[HSE06] ZnCdGe2P4 in I-4: mean atomic volume = 21.3 Å3/atom
[MACE-MPA-0 (machine-learned potential)] TaLiO2 in P6_3/mmc: mean atomic volume = 9.9 Å3/atom